First-principles data

| Compound | Symmetry | Method | Result |
|---|---|---|---|
| GaAl2BAs4 | Amm2 | WC | volume of the conventional unit cell 327.0 Å³; number of formula units Z 2 |
| InGaSb2 | P3m1 | DFT (PBE) | unit cell volume 134.3 Å³; number of formula units Z 1; volume per atom 33.58 Å³ |
| BaSrAgAu | Amm2 | r2SCAN meta-GGA | unit cell volume 261.7 Å³; number of formula units Z 2; volume per atom 32.71 Å³ |
| Hg6TeS5 | P31m | r2SCAN meta-GGA | volume of the conventional unit cell (12 atoms) 331.2 Å³; volume per atom 27.60 Å³ |
| Ba4AsSe3 | Pm-3m | rMS-RPBEl | unit cell volume (Z = 1) 302.9 Å³; volume per atom 37.86 Å³ |
| Ti3In5 | Pmmm | HSE06 hybrid DFT | cell volume (8 atoms) 158.6 Å³ |
| anti-ReO3-type Na3N | - | r2SCAN meta-GGA | unit cell volume (Z = 1) 104.7 Å³ |
| K3PmDy2S6 | C2/m | r2SCAN+rVV10 | unit-cell volume (24 atoms) 622.1 Å³ |
| TiVP2 | Pnnm | r2SCAN meta-GGA | conventional cell volume 121.1 Å³; number of formula units Z 2 |
| TiPdPtGa | F-43m | DFT-LDA | volume of the unit cell 232.2 Å³; number of atoms in the cell 16 |
| CdZn4Se4Te | Imm2 | PBEsol+D3(BJ) | cell volume V 474.5 Å³; number of formula units Z 2 |
| ScBa2TaO6 | Amm2 | PET-MAD-S 1.6+D3(BJ) (machine-learned potential) | unit cell volume (20 atoms) 278.4 Å³; volume per atom 13.92 Å³ |